Crystal; Symmetry; Theory; Result
Y2TiN2; I4/mmm; PET-OMat, harmonic, on a structure that the potential relaxed and DFT didn't; "lowest optical phonon at Γ (negative if imaginary) by a learned potential 160 cm⁻¹; highest phonon at Γ without the LO shift by a learned potential 576 cm⁻¹; lowest phonon among the waves that double the cell (negative if imaginary) by a learned potential 93 cm⁻¹; most imaginary phonon (negative, or 0 if there is none) by a learned potential 0 cm⁻¹; top of the phonon spectrum by a learned potential 576 cm⁻¹; mean phonon frequency by a learned potential 285 cm⁻¹"
PtGa2SiS6; P-1; PET-MAD, harmonic, on a structure that the potential relaxed and DFT didn't; "lowest optical phonon at Γ (negative if imaginary) by a learned potential 17 cm⁻¹; highest phonon at Γ without the LO shift by a learned potential 606 cm⁻¹; lowest phonon among the waves that double the cell (negative if imaginary) by a learned potential 7 cm⁻¹; most imaginary phonon (negative, or 0 if there is none) by a learned potential 0 cm⁻¹; top of the phonon spectrum by a learned potential 606 cm⁻¹; mean phonon frequency by a learned potential 248 cm⁻¹"
PdTiS2; C2/m; PET-OMat, harmonic, on a structure that the potential relaxed and DFT didn't; "lowest optical phonon at Γ (negative if imaginary) by a learned potential 8 cm⁻¹; highest phonon at Γ without the LO shift by a learned potential 407 cm⁻¹; lowest phonon among the waves that double the cell (negative if imaginary) by a learned potential 4 cm⁻¹; most imaginary phonon (negative, or 0 if there is none) by a learned potential 0 cm⁻¹; top of the phonon spectrum by a learned potential 407 cm⁻¹; mean phonon frequency by a learned potential 195 cm⁻¹"
MnAuSi2; P4/nmm; PET-OMat, harmonic, on a structure that the potential relaxed and DFT didn't; "lowest optical phonon at Γ (negative if imaginary) by a learned potential 7 cm⁻¹; highest phonon at Γ without the LO shift by a learned potential 485 cm⁻¹; lowest phonon among the waves that double the cell (negative if imaginary) by a learned potential -127 cm⁻¹; most imaginary phonon (negative, or 0 if there is none) by a learned potential -127 cm⁻¹; top of the phonon spectrum by a learned potential 485 cm⁻¹"